First-principles data

At the r2SCAN level, La2Ag2O5 in C2/m shows a unit cell volume (18 atoms) of 273.7 Å³.
According to PBE, Y2O2Te in I4/mmm has a unit cell volume of 194.0 Å³ and a number of formula units Z of 2.
At the LDA level, CdSr2AsSb in No. 36 shows a unit cell volume of 584.5 Å³ and a number of formula units Z of 4.
According to r²SCAN+rVV10, SnSiTe3 in P-31m has a unit cell volume of 314.8 Å³ and a number of formula units Z of 2.
At the r2SCAN level, Pd12ZnSb3 (palladium zinc antimonide) in No. 123 shows a unit cell volume of 253.1 Å³, a number of atoms in the cell of 16 and a volume per atom of 15.82 Å³.
At the LAK level, CGe3 in No. 115 shows a unit cell volume (Z = 1) of 71.46 Å³.
According to PBE, KSb2 (potassium antimonide) in No. 12 has a unit cell volume (12 atoms) of 478.8 Å³.
According to r²SCAN+D4, GaGe2Br7 in No. 12 has a unit cell volume of 1315 Å³, a number of formula units Z of 4 and a volume per atom of 32.88 Å³.
At the r²SCAN+U level, Co6OF11 in No. 5 shows a unit cell volume of 412.6 Å³ and a number of atoms in the cell of 36.
At the PBE level, alpha-sodium disulfide in No. 189 shows a unit cell volume of 274.3 Å³, a number of atoms in the cell of 12 and a volume per atom of 22.86 Å³.
At the r2SCAN level, the Zr-Fe-Al compound Zr2FeAl3 in No. 166 shows a unit cell volume (hexagonal axes, Z = 3) of 305.8 Å³.
At the SevenNet-0 (machine-learned potential) level, ScPtPd2 in P4/mmm shows a unit cell volume of 64.56 Å³, a number of formula units Z of 1 and a volume per atom of 16.14 Å³.
According to PBEsol, LaSc4AlN6 in C2/m has a unit cell volume (Z = 2) of 287.8 Å³ and a volume per atom of 11.99 Å³.
At the PET-OMat-S (machine-learned potential) level, In4GaAsSb4 in Imm2 shows a unit cell volume of 675.5 Å³, a number of atoms in the cell of 20 and a volume per atom of 33.77 Å³.
According to r²SCAN+rVV10, PbS3 (lead sulfide) in No. 113 has a unit cell volume (Z = 2) of 175.9 Å³.
At the r²SCAN+U level, MoVO3F in No. 38 shows a unit cell volume of 135.1 Å³ and a number of formula units Z of 2.
At the PET-OMat-S (machine-learned potential) level, WIr2Ga in P4/mmm shows a unit cell volume of 58.96 Å³ and a number of atoms in the cell of 4.
According to r²SCAN+U, CaCrF4 (calcium chromium fluoride) in No. 140 has a unit cell volume (Z = 4) of 311.3 Å³.
At the r2SCAN level, the Co-Cu compound Co5Cu in No. 6 shows a unit cell volume (6 atoms) of 64.78 Å³.
At the r2SCAN level, CuCa2O2I in No. 166 shows a unit cell volume (hexagonal axes) of 370.8 Å³, a number of atoms in the cell of 18 and a volume per atom of 20.60 Å³.
According to PBEsol, Ta2Nb4AsP5 in Cm has a unit cell volume (Z = 2) of 378.6 Å³.
At the PBEsol level, CdHgZn4Se6 in P3m1 shows a unit cell volume (Z = 1) of 293.2 Å³ and a volume per atom of 24.43 Å³.
At the r2SCAN level, Li2CdGe (lithium cadmium germanide) in No. 129 shows a unit cell volume of 132.7 Å³ and a number of formula units Z of 2.
According to rev-vdW-DF2, Sn3GeSe4 in No. 8 has a unit cell volume of 434.0 Å³, a number of formula units Z of 2 and a volume per atom of 27.13 Å³.